* cesium cadmium hafnium sulfide Cs2CdHfS4 (space group Fddd, orthorhombic): r2SCAN+rVV10 effective mass of electrons 0.43 mₑ